copper cobalt selenide (CuCo5Se8) in #216; DFT (r2SCAN); formation energy per atom -0.35 eV per atom
molybdenum aluminum silicide (MoAlSi) in #107; DFT (r2SCAN); net spin moment 0.00 μB per atom
magnesium zinc iron oxide (Mg14ZnFeO16) in #47; r2SCAN+U; 3d orbital population per Zn atom (occupied states) 9.9; zinc 3d band centre (filled states only, valence band top at zero) -5.83 eV; 3d orbital population per Fe atom (occupied states) 6.2; iron 3d band centre (filled states only, valence band top at zero) -3.37 eV; 2p orbital population per O atom (occupied states) 5.5; oxygen 2p band centre (filled states only, valence band top at zero) -3.83 eV
perovskite calcium hafnate; hybrid DFT (HSE06); calculated minimum vertical gap between the valence and conduction bands 6.15 eV; calculated band gap in the presence of spin-orbit coupling 6.09 eV
CaPdAl6 in P4/mmm, -2.4% biaxial strain in the (001) plane; HISS (remark: doubtful); energy relative to the unstrained structure 7.244 meV atom⁻¹
ZnSc2SeS3 in #8; DFT (PBEsol); bulk modulus B0 28 GPa
HfZr2Ni2Pd2Sb4 in Pm; DFT (r2SCAN); C11 145 GPa; C12 87.2 GPa; C13 79.3 GPa; C22 154 GPa; C23 100 GPa; C33 207 GPa
TmAl3(BO3)4 (thulium aluminum borate) in #155; DFT (r2SCAN) (remark: signs depend on the cell's orientation); electronic term of the EO tensor element r11 0.68 pm/V; electronic term of the EO tensor element r41 0.00 pm/V
Hf-Co-Ru compound Hf3CoRu2 in #123; DFT (r2SCAN); net spin moment 0.19 μB per atom
iron metagermanate clinopyroxene; hybrid DFT (HSE06); calculated band gap 1.73 eV
a-Ti56Ca32Fe12; DFT (r2SCAN) (remark: a learned potential made the glass; the alloy has partly unmixed); ρ 3.15 g/cc
W3Se2S4 in #8; vdW-DF3-opt2; sliding energy barrier 1.98 meV/Å^2
Mg2SeS in #156; DFT (r2SCAN); G 19.0 GPa; E-modulus 51.1 GPa; lateral contraction ratio ν 0.34; mass density 2.71 g/cc; inverse volume compressibility 54.1 GPa; universal anisotropy index (5G_V/GR + KV/KR − 6) 0.05
lutetium zirconium nitride (Lu2ZrN3) in #164, using the Y2ZrN3 cell parameters; DFT (PBEsol); ρ0λ along c 33.97 10⁻¹⁶ Ω m²
thallium lead chloride (Tl3PbCl5) in #76; r2SCAN+rVV10; ab-plane effective electron mass 1.5 m_0; electron effective mass me* along the c direction 0.49 m_0
barium titanium oxide (BaTi8O16) in #82; r2SCAN+U; convex hull distance ΔE_hull 4 meV atom⁻¹; mass density 4.20 g/cc
Li3Ce3PaS8 in R-3m; DFT (r2SCAN); effective DOS Nv (T = 300 K) 4.4e+20 cm⁻³; splitting between the top valence band and the next same-spin band 0.35 eV; E_VBM − E_VBM(opposite spin) 2.31 eV
Ta0.222Nb0.778Si2 in #180, substitutionally disordered alloy; DFT (r2SCAN); mixing energy per atom (ΔE_mix) -0.7 meV atom⁻¹; mixing enthalpy interaction parameter -0.012 eV per shared site; mass density 6.43 g/cc; volume expansion relative to Vegard's rule 0.0 %
La-Pd-Cu compound La2Pd2Cu in #71; DFT (r2SCAN); mean Bader basin volume V_Bader of La 22.9 Å3; mean Bader basin volume V_Bader of Pd 23.1 Å3; mean Bader basin volume V_Bader of Cu 19.3 Å3
NH4OCN in #129; r2SCAN+rVV10; minimum H–N interatomic distance 1.03 angstrom; minimum C–N interatomic distance 1.20 angstrom; minimum C–O interatomic distance 1.20 angstrom
barium yttrium osmium oxide (Ba2YOsO6) in #225; r2SCAN shifted to the HSE06 gap; 589 nm absorption coefficient due to k-conserving transitions 0.00 per μm; theoretical maximum power conversion efficiency of a 0.5 μm thick solar cell from direct absorption 6.2 %
Gd2TeSe2 in #71; r2SCAN+rVV10; convex hull distance ΔE_hull 33 meV atom⁻¹; E_coh per atom 5.26 eV per atom; mass density 6.10 g/cc; formation energy with SOC -1.959 eV per atom
Mg5O4(OH)2 in #166; hybrid DFT (HSE06); calculated minimum vertical gap between the valence and conduction bands 6.26 eV
zirconium molybdenum carbide (Zr2Mo2C3) in #12; DFT (r2SCAN); V/N 13.2 Å3/atom